Simulation summary

Hf3TiO8 [No. 2] was studied in HSE06 hybrid DFT, where its theoretical band gap equals 4.59 eV. Within HSE06+D3(BJ), NbWZr2S8 [P3m1] (at 1 GPa) is found to have a theoretical band gap of 0.00 eV. Within HSE06+D3(BJ), HfZr2STe5 [No. 8] (-0.5% biaxial strain in the (001) plane) is found to have a theoretical band gap of 0.00 eV. Experiment gives unstrained SiO2 (quartz, P3121) a band gap of 9.0 eV (approximate). SiO2 (silica) [No. 141] (+1% uniaxial strain along [100]) was studied in HSE06 hybrid DFT, where its theoretical band gap equals 7.42 eV. Within HSE06 hybrid DFT, MgGaIO6 [No. 163] is found to have a theoretical band gap of 4.34 eV. Within HSE06 hybrid DFT, Co5RhTe12 [No. 12] is found to have a theoretical band gap of 0.00 eV. Within HSE06 hybrid DFT, CsRu(PO4)2 [No. 148] is found to have a theoretical band gap of 2.01 eV. Within r2SCAN+U, Tl2CuF4 [No. 139] is found to have a theoretical band gap of 2.25 eV. LaPt12B6 [No. 166] was studied in HSE06 hybrid DFT, where its theoretical band gap equals 0.00 eV. Zn3CrN4 [Pmn21] was studied in HSE06 hybrid DFT, where its theoretical band gap equals 2.12 eV. Within r2SCAN meta-GGA, YNi2In2 [No. 129] is found to have a theoretical band gap of 0.00 eV. YLuAl2O6 [No. 123] (on the lattice of LaLuAl2O6) was studied in HSE06 hybrid DFT, where its theoretical band gap equals 4.43 eV. CaMg6In2 [No. 123] was studied in r2SCAN meta-GGA, where its theoretical band gap equals 0.00 eV. CsRbS [R-3m] was studied in HSE06 hybrid DFT, where its theoretical band gap equals 2.88 eV. Pd5Sn [No. 155] (on the lattice of Au5Sn) was studied in mBEEF, where its theoretical band gap equals 0.00 eV. Rb3CeAc2O6 [C2/m] was studied in HSE06 hybrid DFT, where its theoretical band gap equals 2.36 eV.